HfZr₂Ge₂ (P4/mbm); r2SCAN; unit cell volume (10 atoms) 192.6 Å³; volume per atom 19.26 Å³
O3-NaCoO2 (R-3m); PBE; unit cell volume (hexagonal axes, 12 atoms) 115.7 Å³; volume per atom 9.640 Å³
Sr₅Se₁₄ (P4̄); r2SCAN+rVV10; unit cell volume (Z = 2) 1005 Å³; volume per atom 26.46 Å³
AuSbSSe (Amm2); PBEsol; unit cell volume (8 atoms) 169.9 Å³
MgLi2SiSe2S2 (C2); LDA; unit cell volume (16 atoms) 330.5 Å³; volume per atom 20.66 Å³
β-K₂CrO₄; LDA; unit cell volume (Z = 4) 422.8 Å³
ordered Zn₀.₅Hg₀.₅Se (Cm); PBEsol; unit cell volume 405.7 Å³; number of atoms in the cell 16; volume per atom 25.36 Å³
AlMoO₃ (P2₁/m); r2SCAN+U; unit cell volume (10 atoms) 119.2 Å³; volume per atom 11.92 Å³
rhombohedral Ba₂BiTaO₆; r2SCAN+rVV10; unit cell volume (hexagonal axes, 30 atoms) 468.6 Å³
Ti2AgCu3 (P3m1); r2SCAN; unit cell volume 85.87 Å³; number of formula units Z 1
PrWN₃ (R3c); r2SCAN; unit cell volume (hexagonal axes) 384.6 Å³; number of atoms in the cell 30
CaNiAl₄Ge₂ (R3̄m); r2SCAN; unit cell volume (hexagonal axes, 24 atoms) 453.4 Å³; volume per atom 18.89 Å³
KRaCl3 (Cmcm); r2SCAN+rVV10; unit cell volume 656.8 Å³; number of atoms in the cell 20
TaVWMo (F4̄3m); r2SCAN; unit cell volume 249.3 Å³; number of atoms in the cell 16; volume per atom 15.58 Å³
Tb2W2C3 (C2/m); r2SCAN; unit cell volume 208.2 Å³; number of formula units Z 2
Hf2Mo3N5 (R-3m); PBEsol; unit cell volume (hexagonal axes, Z = 3) 313.8 Å³
In₅SbAs₄ (Cm); SevenNet-l3i5 (machine-learned potential); unit cell volume 618.5 Å³; number of formula units Z 2
ordered W₀.₅Mo₀.₅S₂ (P6̄m2); vdW-DF-cx; unit cell volume (6 atoms) 106.0 Å³
ordered Cd₀.₇₅Zn₀.₂₅Se (R3m); PBEsol; unit cell volume (hexagonal axes, 24 atoms) 639.2 Å³
Ta₂CoRu₅ (I4/mmm); SevenNet-0 (machine-learned potential); unit cell volume 232.2 Å³; number of formula units Z 2; volume per atom 14.51 Å³
Li₄Ba₄BiSb₃ (I4mm); HSE06; unit cell volume (24 atoms) 751.0 Å³; volume per atom 31.29 Å³
TlCuHgS2 (P2/c); r2SCAN+rVV10; unit cell volume (10 atoms) 240.7 Å³; volume per atom 24.07 Å³
ScMnTiSi2 (C2/m); PET-OMat-S (machine-learned potential); unit cell volume 308.6 Å³; number of formula units Z 4
half-Heusler LiGaSi; vdW-DF-C09; unit cell volume 202.1 Å³; number of atoms in the cell 12